## Ca3GeN (Pm-3m)
GGA-PBEsol results
unit cell volume: 107.5 Å³
number of atoms in the cell: 5

## MnTe (P6_3/mmc)
revTPSS results
unit cell volume: 91.48 Å³
number of atoms in the cell: 4

## MoNb2Se4Te2 (P3m1)
rev-vdW-DF2 results
unit cell volume (9 atoms): 214.0 Å³

## ullmannite-type BiIrS
PET-OMat-S (machine-learned potential) results
unit cell volume (Z = 4): 239.9 Å³

## A15 AlNb3
r2SCAN+rVV10 results
volume of the unit cell (8 atoms): 138.3 Å³
volume per atom: 17.29 Å³

## AlCdLiS3 (Cm)
r2SCAN+SOC results
cell volume V (12 atoms): 257.2 Å³

## CoFeNi (I4mm)
r²SCAN results
unit cell volume: 66.45 Å³
number of atoms in the cell: 6

## Nb2CN (P4/nmm)
r²SCAN results
volume of the conventional unit cell (Z = 2): 88.00 Å³

## SiY4Zr (Pbcm)
r²SCAN results
unit-cell volume: 2033 Å³
number of formula units Z: 12

## BaSiZn (P6_3/mmc)
HSE results
conventional cell volume: 162.9 Å³
number of atoms in the cell: 6

## Ag3IrNiPt2 (Cm)
GGA-PBEsol results
cell volume (Z = 2): 209.2 Å³

## BIn3N4 (P-43m)
GGA-PBEsol results
cell volume V (8 atoms): 99.26 Å³